Calculated properties

When ThHgAsP (R3m) is calculated with HSE06 hybrid DFT, the formation energy from the elements is -0.68 eV/atom.

When Na₂Li₇As₃ (I4/mmm, no. 139) is calculated with GGA-PBEsol, the formation energy from the elements is -0.62 eV/atom.

When LiVI3 (R3c) is calculated with r2SCAN meta-GGA, the formation energy from the elements is -1.00 eV/atom.

We ran r2SCAN meta-GGA on Cs₂Co₂O₅ (P6₃, no. 173) and found that its formation energy from the elements is -1.33 eV/atom.

We ran DFT-LDA on Al3P2Sb (Imm2) (remark: doubtful: it includes the strain energy of another functional's geometry) and found that its formation energy from the elements is -0.41 eV/atom.

When CsLiMoO4 (F-43m) is calculated with r2SCAN0, the formation energy from the elements is -2.28 eV/atom.

We ran r2SCAN meta-GGA on Li₂NiVO₄ (Cm, no. 8) and found that its formation energy from the elements is -2.14 eV/atom.

When Tl₆Sb₅Bi (P4̄m2, no. 115) is calculated with GGA-PBE, the formation energy from the elements is 0.15 eV/atom.

We ran r2SCAN meta-GGA on Sb₅Te₄ (C2/m, no. 12) and found that its formation energy from the elements is -0.08 eV/atom.

When BaIn₂SnS₆ (C2/m, no. 12) is calculated with GGA-PBE, the formation energy from the elements is -0.86 eV/atom.

When zinc metastannate (R3m, no. 160) is calculated with HSE06 hybrid DFT, the formation energy from the elements is -1.42 eV/atom.

When YSbTe (P4/nmm, no. 129) is calculated with GGA-PBE, the formation energy from the elements is -1.12 eV/atom.

When Tl₂ThSnTe₄ (P2/c, no. 13) is calculated with r2SCAN+rVV10, the formation energy from the elements is -0.76 eV/atom.

When Li₄Mn₅O₁₀ (C2/m, no. 12) is calculated with r2SCAN+U, the formation energy from the elements is -2.07 eV/atom.

We ran r2SCAN meta-GGA on K₂ZnGeO₄ (I4̄, no. 82) and found that its formation energy from the elements is -1.88 eV/atom.

When W₃MoSe₄S₄ (P6̄m2, no. 187) is calculated with r2SCAN+D4, the formation energy from the elements is -0.79 eV/atom.

We ran r2SCAN+U on Pt₂TiO₆ (P4₂/mnm, no. 136) (non-spin-polarized) and found that its formation energy from the elements is -1.58 eV/atom.

When Hf₂ZnC (P6₃/mmc, no. 194) is calculated with GGA-PBE, the formation energy from the elements is -0.54 eV/atom.

When ScPtSn (P6̄2c, no. 190) is calculated with GGA-PBE, the formation energy from the elements is -1.00 eV/atom.

When Zr₇Zn₂Te₂ (Imm2, no. 44) (non-spin-polarized) is calculated with r2SCAN meta-GGA, the formation energy from the elements is -0.48 eV/atom.

When Rb₂VO₃ (P2₁/m, no. 11) is calculated with r2SCAN+U, the formation energy from the elements is -2.18 eV/atom.

We ran r2SCAN meta-GGA on HfZrCO (P4/mmm, no. 123) and found that its formation energy from the elements is -1.81 eV/atom.

When NaSr₃F₆ (R3̄m, no. 166) is calculated with rev-vdW-DF2, the formation energy from the elements is -3.62 eV/atom.

When K2NaIrF6 (Fm-3m) is calculated with r2SCAN+rVV10, the formation energy from the elements is -2.56 eV/atom.